Simulation summary

Formula & Symmetry & Method & Result \\
\hline
MAX-phase GaTi2C & - & r2SCAN & cell volume 108.9 Å³; number of formula units Z 2 \\
Hf3Ge2SiN8 & C2/m, #12 & SevenNet-l3i5 (machine-learned potential) & cell volume (Z = 2) 324.2 Å³ \\
TiPoO4 & I41/a, #88 & r2SCANh & cell volume (Z = 4) 288.0 Å³ \\
TiCoRhCu & F-43m & MACE-MPA-0 (machine-learned potential) & cell volume (Z = 4) 209.5 Å³ \\